compound; symmetry; functional; result
tetragonal Zr₂PdAu; P4/mmm; r²SCAN; "energy above hull (E_hull) 91 meV atom⁻¹; E_coh 5.27 eV per atom; N(E_F) 0.94 per eV per atom; band-structure Sommerfeld coefficient γ_band 8.88 mJ/(mol K²); density 10.71 g/cm³; ΔE_f with SOC -0.569 eV per atom"
tetragonal TiW₂Ir₉; P4/mmm; r²SCAN; "energy above hull (E_hull) 19 meV atom⁻¹; E_coh 7.57 eV per atom; N(E_F) 0.38 per eV per atom; band-structure Sommerfeld coefficient γ_band 10.8 mJ/(mol K²); density 20.58 g/cm³; ΔE_f with SOC -0.496 eV per atom"
hexagonal Mo₂MnFe₃; P6₃/mmc; r²SCAN; "energy above hull (E_hull) 144 meV atom⁻¹; E_coh 4.60 eV per atom; N(E_F) 0.81 per eV per atom; band-structure Sommerfeld coefficient γ_band 11.40 mJ/(mol K²); density 8.82 g/cm³"
triclinic Sr₄ZnGa; P1̄; r²SCAN; "energy above hull (E_hull) 41 meV atom⁻¹; E_coh 2.11 eV per atom; N(E_F) 0.66 per eV per atom; band-structure Sommerfeld coefficient γ_band 9.36 mJ/(mol K²); density 3.47 g/cm³"